First-principles data

| crystal | symmetry | method | remark | net magnetic moment [μB per atom] |
|---|---|---|---|---|
| Ba2TiWS6 | P-3m1, #164 | r2SCAN+rVV10 | the magnetic order is undecided | 0.05 |
| MnCo2B3 | P212121 | DFT-r2SCAN | - | 0.45 |
| Ba2PbSb2 | Immm, #71 | r2SCAN+rVV10 | - | 0.00 |
| CaBeF4 | Cmcm | r2SCAN0 | - | 0.00 |
| Ti2CoAu2 | I4/mmm, #139 | DFT-r2SCAN | - | 0.00 |
| Mg3ZnS4 | I-42m, #121 | r2SCANh | - | 0.00 |
| Al2(CN2)Br4 | C2/m | r2SCAN+D4 | - | 0.00 |
| NpRu2Zn | R-3m, #166 | DFT-PBE | - | 0.64 |
| CaMn2P2 | P-3m1, #164 | DFT-r2SCAN | - | 0.00 |
| Li6NiZn2Si3 | Cc, #9 | DFT-r2SCAN | - | 0.00 |
| Th3ZrO8 | Pm-3m, #221 | DFT-r2SCAN | - | 0.00 |
| TaPtGa | F-43m, #216 | DFT-HSE06 | - | 0.00 |